Simulation summary

Formula; Symmetry; Case; Method; Result
Ir₂LaSbSn; P4/nmm, no. 129; 193Ir Mössbauer spectrum; r2SCAN meta-GGA; site-averaged isomer shift δIS (rel. to Ir metal) -0.60 mm/s
TiN(001) on MoSi-ended Mo5Si3(110) (W5Si3 structure); -; -; r2SCAN+rVV10; "ideal work of separation 2.51 J/m^2; work of adhesion (lesser of the work of separation and twice the metal surface energy) 2.51 J/m^2; contact angle 66 degrees; film–substrate separation 2.07 Å"
B₂Ni₂Tc; Pmmm, no. 47; -; r2SCAN meta-GGA; atomic volume 9.1 Å³ per atom
H₆La₂Ni; I4/mmm, no. 139; -; HSE06 hybrid DFT; heat of formation -0.60 eV per atom
Ga₃Pt₁₂Ti; P4/mmm, no. 123; -; r2SCAN meta-GGA; "unscreened plasma energy of the conduction electrons 3.44 eV; smallest eigenvalue of the unscreened plasma frequency tensor 3.25 eV; lowest plasmon energy 21.41 eV; solar-weighted absorptance of an optically thick sample 40 %; daylight transmission at 10 nm thickness 10 %; hyperbolic bandwidth 0.00 eV"
Nb₂O₆Sr; Pbam, no. 55; -; r2SCAN meta-GGA; bulk modulus B0 127 GPa
CsInTe2; I-42d; -; r2SCAN meta-GGA; heat of formation -0.89 eV per atom
ordered K₀.₅Na₀.₅I; R3̄m, no. 166; -; r2SCAN+rVV10 shifted to the HSE06 gap; "static refractive index n(0) 1.79; optical dielectric constant 3.19; refractive index n (λ = 589 nm) 1.83; Δn (long-wavelength limit) 0.003; birefringence at 589 nm 0.004; Abbe number 26"
ClO₃RbU; P2₁/m, no. 11; -; r2SCAN meta-GGA; "convex hull distance ΔE_hull 0.0 meV/atom; energy of cohesion 5.60 eV per atom; density 5.30 g/cm³; E_form (SOC) -2.948 eV per atom"
Ag₂F₆Pu; Immm, no. 71; -; r2SCAN meta-GGA; heat of formation -2.70 eV per atom
CsCrUO6; P21/c; -; r2SCAN+U shifted to the HSE06 gap; "n(589 nm) at 6° from c 1.95; refractive index along the b axis at 589 nm 1.98; refractive index at 589 nm nearly normal to the bc plane 2.04"
Ba₂Hf₃O₉Sr; P4/mmm, no. 123; at 3 GPa; HSE06@PBE; theoretical band gap 5.43 eV
Na₃Se₈TeTm₃; R3̄m, no. 166; -; r2SCAN+rVV10; "hole effective mass in the ab plane 0.68 m_0; effective hole mass along the crystallographic c axis 2.8 m_0"
cubic AlKO₂; -; -; r2SCAN meta-GGA; splitting of the top two valence bands 0.00 eV
AuBa₂In₂; C2/m, no. 12; -; r2SCAN meta-GGA; Fermi-level density of states 0.75 per eV per atom
LuMoO4; C2/c; -; r2SCAN+U; "one-dimensional rms displacement of Lu atoms at 298 K 0.063 Å; one-dimensional rms displacement of Mo atoms at 298 K 0.058 Å; one-dimensional rms displacement of O atoms at 298 K 0.076 Å"